When CaLa2Al in P4/mmm is calculated with DFT-r2SCAN, the width of the hyperbolic frequency range is 0.00 eV and the absorptive part ε2 of the interband dielectric function averaged from 800 to 2500 nm is 38.